First-principles data

Task: estimate the AMSET without the carriers' screening of phonons (r2SCAN's bands fitted to HSE06's, with spin-orbit coupling) result for Cd3Te2Se (Cc) (temperature: 600, bands: hse06, carriers: holes, doping: 19).
Answer: AMSET-calculated hole mobility μ$_h$ at 600 K 18 cm2/V·s, AMSET hole mobility along the second-best axis at 600 K 16 cm2/V·s, POP share of the total hole scattering rate at 600 K (pure crystal) 94 %, intrinsic hole–polar-phonon scattering rate at 600 K 139.6 per ps, μ$_p$ from AMSET at 600 K and 10¹⁹ holes/cm³ 16 cm2/V·s and p-type conductivity at p = 10¹⁹ cm⁻³ and 600 K (AMSET) 25 S/cm

Task: estimate the AMSET without the carriers' screening of phonons (r2SCAN's bands fitted to HSE06's, with spin-orbit coupling) result for Ba$_3$TaSb$_3$O (#62).
Answer: AMSET-calculated hole mobility μ$_h$ at 600 K 5 cm2/V·s, (S²σ)_max for hole doping (AMSET, T = 600 K) 2.9 μW/(cm K²), S (AMSET, p = 10¹⁹ cm⁻³, T = 600 K) 382 μV K⁻¹, peak p-type ZT at 600 K with an assumed lattice thermal conductivity 0.15, AMSET hole mobility along the second-best axis at 600 K 6 cm2/V·s and intrinsic hole–polar-phonon scattering rate at 600 K 293.8 per ps

Task: estimate the AMSET without the carriers' screening of phonons (r2SCAN's bands fitted to HSE06's, with spin-orbit coupling) result for Sn5SeS4 (Cmc21) (temperature: 600, bands: hse06, carriers: holes, doping: 19).
Answer: AMSET-calculated hole mobility μ$_h$ at 600 K 24 cm2/V·s, AMSET hole mobility along the second-best axis at 600 K 14 cm2/V·s, POP share of the total hole scattering rate at 600 K (pure crystal) 86 %, intrinsic hole–polar-phonon scattering rate at 600 K 131.1 per ps, μ$_p$ from AMSET at 600 K and 10¹⁹ holes/cm³ 22 cm2/V·s and p-type conductivity at p = 10¹⁹ cm⁻³ and 600 K (AMSET) 35 S/cm

Q: What does AMSET without the carriers' screening of phonons (r2SCAN's bands fitted to HSE06's, with spin-orbit coupling) give for half-Heusler TaFeSb?
A: The AMSET-calculated hole mobility μ$_h$ at 600 K is 23 cm2/V·s, the (S²σ)_max for hole doping (AMSET, T = 600 K) is 82.6 μW/(cm K²), the S (AMSET, p = 10¹⁹ cm⁻³, T = 600 K) is 540 μV K⁻¹, the peak p-type ZT at 600 K with an assumed lattice thermal conductivity is 1.88, the AMSET hole mobility along the second-best axis at 600 K is 23 cm2/V·s and the intrinsic hole–polar-phonon scattering rate at 600 K is 70.9 per ps.